Al4 Cu2 La1 Si1 [No. 129]
functional: DFT (r2SCAN)
energy above hull: 0.0 meV/atom
cohesive energy: 4.32 eV/atom
states at Fermi level: 0.21 per eV per atom
unenhanced Sommerfeld coefficient: 3.92 mJ/(mol K²)
density: 4.78 g/cm³

TiPt5Zn4 [P4/mmm]
functional: DFT (r2SCAN)
energy above hull: 24 meV/atom
cohesive energy: 4.61 eV/atom
states at Fermi level: 0.35 per eV per atom
unenhanced Sommerfeld coefficient: 8.2 mJ/(mol K²)
density: 14.81 g/cm³
formation energy with spin-orbit coupling: -0.688 eV/atom

Ag5 In2 Sn2 [No. 2]
functional: DFT (r2SCAN)
energy above hull: 104 meV/atom
cohesive energy: 2.79 eV/atom
states at Fermi level: 0.29 per eV per atom
unenhanced Sommerfeld coefficient: 6.03 mJ/(mol K²)
density: 8.90 g/cm³
formation energy with spin-orbit coupling: 0.062 eV/atom

Ni1 Si2 Zr6 [No. 189]
functional: DFT (r2SCAN)
energy above hull: 63 meV/atom
cohesive energy: 5.94 eV/atom
states at Fermi level: 0.97 per eV per atom
unenhanced Sommerfeld coefficient: 20.61 mJ/(mol K²)
density: 6.32 g/cm³

RbNiPaTe4 [P21/m]
functional: r2SCAN+rVV10
energy above hull: 59 meV/atom
cohesive energy: 4.04 eV/atom
states at Fermi level: 0.51 per eV per atom
unenhanced Sommerfeld coefficient: 8.47 mJ/(mol K²)
density: 6.79 g/cm³
formation energy with spin-orbit coupling: -0.819 eV/atom

Fe6Ni5Rh [Cmmm]
functional: DFT (r2SCAN)
energy above hull: 35 meV/atom
cohesive energy: 4.82 eV/atom
states at Fermi level: 0.70 per eV per atom
unenhanced Sommerfeld coefficient: 19.8 mJ/(mol K²)
density: 8.78 g/cm³

Mn1 Sc1 Zn4 [No. 216]
functional: DFT (r2SCAN)
energy above hull: 24 meV/atom
cohesive energy: 2.44 eV/atom
states at Fermi level: 0.43 per eV per atom
unenhanced Sommerfeld coefficient: 6.12 mJ/(mol K²)
density: 6.52 g/cm³

Cu2 In7 La3 [No. 65]
functional: DFT (r2SCAN)
energy above hull: 28 meV/atom
cohesive energy: 3.54 eV/atom
states at Fermi level: 0.54 per eV per atom
unenhanced Sommerfeld coefficient: 15.1 mJ/(mol K²)
density: 7.35 g/cm³

In4 Mg5 Sn1 [No. 123]
functional: DFT (r2SCAN)
energy above hull: 38 meV/atom
cohesive energy: 2.27 eV/atom
states at Fermi level: 0.35 per eV per atom
unenhanced Sommerfeld coefficient: 8.1 mJ/(mol K²)
density: 5.09 g/cm³
formation energy with spin-orbit coupling: -0.127 eV/atom

Co2 H6 Pa1 V1 [No. 166]
functional: DFT (r2SCAN)
energy above hull: 0.0 meV/atom
cohesive energy: 3.76 eV/atom
states at Fermi level: 0.21 per eV per atom
unenhanced Sommerfeld coefficient: 5.0 mJ/(mol K²)
density: 8.59 g/cm³
formation energy with spin-orbit coupling: -0.317 eV/atom

Hf1 Rh1 Si2 [No. 62]
functional: DFT (r2SCAN)
energy above hull: 59 meV/atom
cohesive energy: 6.08 eV/atom
states at Fermi level: 0.41 per eV per atom
unenhanced Sommerfeld coefficient: 3.88 mJ/(mol K²)
density: 9.35 g/cm³
formation energy with spin-orbit coupling: -0.793 eV/atom

HfPdGa5 [P4/mmm]
functional: DFT (r2SCAN)
energy above hull: 54 meV/atom
cohesive energy: 3.90 eV/atom
states at Fermi level: 0.31 per eV per atom
unenhanced Sommerfeld coefficient: 5.11 mJ/(mol K²)
density: 8.78 g/cm³
formation energy with spin-orbit coupling: -0.375 eV/atom

Cr1 Fe8 Nb3 [No. 160]
functional: DFT (r2SCAN)
energy above hull: 41 meV/atom
cohesive energy: 4.99 eV/atom
states at Fermi level: 0.64 per eV per atom
unenhanced Sommerfeld coefficient: 18.1 mJ/(mol K²)
density: 8.03 g/cm³

La3 Ni4 Si2 [No. 12]
functional: DFT (r2SCAN)
energy above hull: 37 meV/atom
cohesive energy: 5.00 eV/atom
states at Fermi level: 0.79 per eV per atom
unenhanced Sommerfeld coefficient: 16.74 mJ/(mol K²)
density: 6.64 g/cm³

Ca2 Cr1 N2 [No. 12]
functional: DFT (r2SCAN)
energy above hull: 117 meV/atom
cohesive energy: 4.35 eV/atom
states at Fermi level: 0.16 per eV per atom
unenhanced Sommerfeld coefficient: 1.95 mJ/(mol K²)
density: 3.42 g/cm³

Fe2 Pd4 Pt3 [No. 12]
functional: DFT (r2SCAN)
energy above hull: 35 meV/atom
cohesive energy: 4.94 eV/atom
states at Fermi level: 0.79 per eV per atom
unenhanced Sommerfeld coefficient: 16.65 mJ/(mol K²)
density: 14.2 g/cm³
formation energy with spin-orbit coupling: -0.176 eV/atom